Calculated properties

hexagonal Ba2CuS3 (P-6, No. 174) was studied in r2SCAN, where its unit cell volume (6 atoms) equals 208.3 Å³.

Within optB86b-vdW, rhombohedral BeNF7 (R3m, No. 160) is found to have a unit cell volume (hexagonal axes) of 366.9 Å³, a number of formula units Z of 3 and a volume per atom of 13.59 Å³.

orthorhombic SnGe2SiO8 (Cmmm, No. 65) was studied in r2SCAN, where its unit cell volume (24 atoms) equals 230.4 Å³.

cubic Be(OH)2 (beryllium hydroxide) (I-43m, No. 217) was studied in r2SCAN+rVV10, where its unit cell volume (60 atoms) equals 604.2 Å³ and its volume per atom equals 10.07 Å³.

monoclinic PdAu8Zn2 (C2/m, No. 12) was studied in r2SCAN, where its unit cell volume (22 atoms) equals 365.6 Å³.

Within PET-OMat-S (machine-learned potential), rhombohedral Mo2VC2 (R-3m, No. 166) is found to have a unit cell volume (hexagonal axes) of 167.0 Å³ and a number of formula units Z of 3.

Within r2SCAN, SrSn2SbAs (C2/m) is found to have a unit cell volume of 609.7 Å³ and a number of atoms in the cell of 20.

orthorhombic W4VB6 (Cmmm, No. 65) was studied in PBEsol, where its unit cell volume equals 211.4 Å³ and its number of atoms in the cell equals 22.